DFT results

At the r2SCAN level, Pt$_7$I$_2$Br$_{12}$ [No. 64] shows a cell volume of 2702 Å³ and a number of formula units Z of 4. At the r2SCAN level, In$_{11}$S$_{16}$ [No. 166] shows a cell volume (hexagonal axes) of 1939 Å³, a number of atoms in the cell of 81 and a volume per atom of 23.94 Å³. According to r2SCAN, MgHfS2 [P63/mmc] has a cell volume (Z = 2) of 137.2 Å³. At the PBEsol level, Cd$_6$Co [No. 148] shows a cell volume (hexagonal axes, 21 atoms) of 387.7 Å³.